DFT results

SrAuSi3 (space group I4mm) was studied in r²SCAN, where its main component V_zz of the EFG tensor at Sr equals 2.03 ×10²¹ V/m², its η_Q(Sr) equals 0.00, its Sr quadrupolar coupling constant C_Q (absolute value) equals 15.0 MHz and its max. NQR freq. (Sr) equals 2.49 MHz.
Within HSE, Ag3TaSSe3 (space group R3m) (biaxially strained by +2% in the (11-20) plane) is found to have an average electron effective mass of 0.51 m_0.